formula; symmetry; method; result; observed
half-Heusler ZrPdPb; -; r2SCAN; "energy above hull (E_hull) 0.0 meV per atom; E_coh per atom 4.84 eV atom⁻¹; theoretical density 10.07 g/cm³; formation enthalpy with spin-orbit coupling -0.635 eV atom⁻¹"; -
CuMoTeO6; P2_12_12, orthorhombic; r2SCAN+U+rVV10; "energy above hull (E_hull) 22 meV per atom; theoretical density 5.52 g/cm³; formation enthalpy with spin-orbit coupling -1.398 eV atom⁻¹"; -
MnCr2TiO6; R3, rhombohedral; r2SCAN+U; "energy above hull (E_hull) 48 meV per atom; theoretical density 4.91 g/cm³"; -
Fr2RbF3; Immm, orthorhombic; r2SCAN; "energy above hull (E_hull) 12 meV per atom; theoretical density 6.04 g/cm³; formation enthalpy with spin-orbit coupling -2.788 eV atom⁻¹"; -
Na4Fe3AlO8; P1, triclinic; r2SCAN+U; "energy above hull (E_hull) 14 meV per atom; theoretical density 3.24 g/cm³"; -
KBSe2; R-3c, rhombohedral; r2SCAN+rVV10; "energy above hull (E_hull) 1 meV per atom; E_coh per atom 3.91 eV atom⁻¹; theoretical density 3.15 g/cm³"; -
AgHg5O6; P-1; r2SCAN+rVV10; "energy above hull (E_hull) 40 meV per atom; E_coh per atom 2.36 eV atom⁻¹; theoretical density 10.87 g/cm³; formation enthalpy with spin-orbit coupling -0.364 eV atom⁻¹"; -
Ni9O10; P-1, triclinic; r2SCAN+U; "energy above hull (E_hull) 42 meV per atom; theoretical density 6.39 g/cm³"; -
Cs3Sc2USe6; C2/m; r2SCAN+rVV10; "energy above hull (E_hull) 13 meV per atom; E_coh per atom 4.52 eV atom⁻¹; theoretical density 5.45 g/cm³; formation enthalpy with spin-orbit coupling -1.765 eV atom⁻¹"; -
AgTcCl4; P-1, triclinic; r2SCAN+rVV10; "energy above hull (E_hull) 12 meV per atom; E_coh per atom 3.40 eV atom⁻¹; theoretical density 4.14 g/cm³"; -
SrCu2Te2; P-3m1, trigonal; r2SCAN+rVV10; "energy above hull (E_hull) 98 meV per atom; E_coh per atom 3.80 eV atom⁻¹; theoretical density 6.23 g/cm³; formation enthalpy with spin-orbit coupling -0.748 eV atom⁻¹"; -
vanadium antimonate; Pnna, orthorhombic; r2SCAN; "energy above hull (E_hull) 22 meV per atom; E_coh per atom 5.15 eV atom⁻¹; theoretical density 5.24 g/cm³; formation enthalpy with spin-orbit coupling -2.049 eV atom⁻¹"; VSbO4 (P42/mnm): density = 5980 kg/m³
C20H14N2; P2_1, monoclinic; r2SCAN+rVV10; "energy above hull (E_hull) 195 meV per atom; E_coh per atom 5.42 eV atom⁻¹; theoretical density 1.37 g/cm³"; -
SrMg3(P2O7)2; P2_1/c, monoclinic; r2SCAN; "energy above hull (E_hull) 0.0 meV per atom; E_coh per atom 5.58 eV atom⁻¹; theoretical density 3.34 g/cm³"; -
NpPuO4; R-3m, rhombohedral; r2SCAN; "energy above hull (E_hull) 0.0 meV per atom; E_coh per atom 6.80 eV atom⁻¹; theoretical density 11.42 g/cm³"; -
Rb2AgCuF6; Fm-3m, cubic; r2SCAN; "energy above hull (E_hull) 0.0 meV per atom; E_coh per atom 3.61 eV atom⁻¹; theoretical density 5.00 g/cm³"; -